Pt3Pd5 (space group I-4m2)
functional: PBEsol+DMFT
electronic heat capacity coefficient γ: 34.728 mJ/(mol K²)

monoclinic Rh3Co3Ru2 (space group P2/m, monoclinic)
functional: PBEsol+DMFT
electronic heat capacity coefficient γ: 62.400 mJ/(mol K²)